Computed values

Ir2CuSi in Fm-3m by DFT-r2SCAN → energy above hull 67 meV/atom, cohesive energy 6.06 eV/atom, states at Fermi level 0.28 per eV per atom, unenhanced Sommerfeld coefficient 2.64 mJ/(mol K²), density 15.56 g/cm³, formation energy with spin-orbit coupling -0.332 eV/atom
orthorhombic LuAlB₄ in Cmmm, #65 by DFT-r2SCAN → energy above hull 0.0 meV/atom, cohesive energy 5.98 eV/atom, states at Fermi level 0.11 per eV per atom, unenhanced Sommerfeld coefficient 1.56 mJ/(mol K²), density 6.95 g/cm³
orthorhombic ScRhGa₂ in Cmcm, #63 by DFT-r2SCAN → energy above hull 24 meV/atom, cohesive energy 4.60 eV/atom, states at Fermi level 0.58 per eV per atom, unenhanced Sommerfeld coefficient 5.44 mJ/(mol K²), density 7.23 g/cm³
SrAu2Sb2 in P4/nmm by r2SCAN+rVV10 → energy above hull 59 meV/atom, cohesive energy 3.59 eV/atom, states at Fermi level 0.33 per eV per atom, unenhanced Sommerfeld coefficient 3.85 mJ/(mol K²), density 9.45 g/cm³, formation energy with spin-orbit coupling -0.561 eV/atom
NbTe2 in P-6m2 by PBEsol+DMFT → electronic heat capacity coefficient γ 9.201 mJ/(mol K²); vs lab value: NbTe2 (C2/m): Sommerfeld coefficient 3 mJ/(mol K²)
orthorhombic TiMoGe in Pmmn, #59 by DFT-r2SCAN → energy above hull 50 meV/atom, cohesive energy 5.19 eV/atom, states at Fermi level 0.57 per eV per atom, unenhanced Sommerfeld coefficient 4.05 mJ/(mol K²), density 7.55 g/cm³
cubic RhPb₂ in Fm3̄m, #225 by PBEsol+DMFT → electronic heat capacity coefficient γ 3.801 mJ/(mol K²)
monoclinic ScIrGa₂ in P2₁/m, #11 by DFT-r2SCAN → energy above hull 26 meV/atom, cohesive energy 5.00 eV/atom, states at Fermi level 0.55 per eV per atom, unenhanced Sommerfeld coefficient 5.16 mJ/(mol K²), density 9.36 g/cm³, formation energy with spin-orbit coupling -0.790 eV/atom
orthorhombic LiCuZn₆ in Pmm2, #25 by DFT-r2SCAN → energy above hull 16 meV/atom, cohesive energy 1.91 eV/atom, states at Fermi level 0.21 per eV per atom, unenhanced Sommerfeld coefficient 4.00 mJ/(mol K²), density 7.16 g/cm³
trigonal V₃Si₅C₈ in P3m1, #156, in the Nb₃Si₅C₈ lattice by PBEsol+DMFT → electronic heat capacity coefficient γ 26.48 mJ/(mol K²)
monoclinic BaLaAgO₃ in P2₁/m, #11 by DFT-r2SCAN → isochoric heat capacity (50 K) 46.2 J/(mol K), isochoric heat capacity (100 K) 81.0 J/(mol K), isochoric heat capacity (200 K) 117.6 J/(mol K), isochoric heat capacity (298 K) 132.6 J/(mol K), isochoric heat capacity (600 K) 144.6 J/(mol K), isochoric heat capacity (1000 K) 147.6 J/(mol K)
monoclinic PdAg₂ in C2/m, #12 by r2SCAN, harmonic → ratio of the lowest phonon gap's upper edge to its lower (1 if there is no gap) by r2SCAN 1, zero-point energy by r2SCAN 22.8 meV per atom, vibrational entropy at 298 K by r2SCAN 119.7 J/(mol K)
tetragonal Cu₃Ge (tricopper germanide) in I4/mmm, #139 by r2SCAN, quasi-harmonic to first order, at constant pressure, with the electrons' part, if any → heat capacity at constant pressure at 300 K by r2SCAN 100.4 J/(mol K)
hexagonal Zr₆ZnBi₂ in P6̄2m, #189 by DFT-r2SCAN → energy above hull 0.0 meV/atom, cohesive energy 4.88 eV/atom, states at Fermi level 0.46 per eV per atom, unenhanced Sommerfeld coefficient 9.90 mJ/(mol K²), density 8.36 g/cm³, formation energy with spin-orbit coupling -0.392 eV/atom
orthorhombic Ca₂Pd₂Cd in Immm, #71 by DFT-r2SCAN → energy above hull 0.0 meV/atom, cohesive energy 3.36 eV/atom, states at Fermi level 0.40 per eV per atom, unenhanced Sommerfeld coefficient 4.75 mJ/(mol K²), density 5.95 g/cm³
orthorhombic CrIrTe in Cmcm, #63 by PBEsol+DMFT → electronic heat capacity coefficient γ 3.435 mJ/(mol K²)
monoclinic KAu₃Si₂ in C2/m, #12 by DFT-r2SCAN → energy above hull 5 meV/atom, cohesive energy 3.67 eV/atom, states at Fermi level 0.11 per eV per atom, unenhanced Sommerfeld coefficient 1.50 mJ/(mol K²), density 8.43 g/cm³, formation energy with spin-orbit coupling -0.272 eV/atom
Y6BiS4 in Cmcm by DFT-r2SCAN → energy above hull 11 meV/atom, cohesive energy 5.38 eV/atom, states at Fermi level 0.64 per eV per atom, unenhanced Sommerfeld coefficient 16.6 mJ/(mol K²), density 5.56 g/cm³, formation energy with spin-orbit coupling -1.844 eV/atom
rhombohedral PtNi₃ in R3̄m, #166, (101̄0) facet, 4.5 Å thick by PBEsol+DMFT → electronic heat capacity coefficient γ 105.84 mJ/(mol K²)
monoclinic IrV₂S₄ in C2/m, #12 by DFT-r2SCAN → energy above hull 79 meV/atom, cohesive energy 4.99 eV/atom, states at Fermi level 0.27 per eV per atom, unenhanced Sommerfeld coefficient 4.48 mJ/(mol K²), density 6.16 g/cm³, formation energy with spin-orbit coupling -0.952 eV/atom
tetragonal ZrNbAg in P4/nmm, #129 by r2SCAN, harmonic → ratio of the lowest phonon gap's upper edge to its lower (1 if there is no gap) by r2SCAN 1, zero-point energy by r2SCAN 25.9 meV per atom, vibrational entropy at 298 K by r2SCAN 110.4 J/(mol K)
CrCo2Pd6 in Fmmm by DFT-r2SCAN → energy above hull 16 meV/atom, cohesive energy 4.24 eV/atom, states at Fermi level 0.67 per eV per atom, unenhanced Sommerfeld coefficient 14.31 mJ/(mol K²), density 10.57 g/cm³
delafossite silver indium oxide (AgInO2) in R3̄m, #166 by DFT-r2SCAN → vibrational entropy (50 K) 14.4 J/(mol K), vibrational entropy (100 K) 36.8 J/(mol K), vibrational entropy (200 K) 74.8 J/(mol K), vibrational entropy (298 K) 105.2 J/(mol K), vibrational entropy (600 K) 167.6 J/(mol K), vibrational entropy (1000 K) 216.8 J/(mol K)
tetragonal Ta₄Nb₄Ru in I4/mmm, #139 by DFT-r2SCAN → energy above hull 0.0 meV/atom, cohesive energy 7.26 eV/atom, states at Fermi level 1.00 per eV per atom, unenhanced Sommerfeld coefficient 21.24 mJ/(mol K²), density 12.7 g/cm³, formation energy with spin-orbit coupling -0.170 eV/atom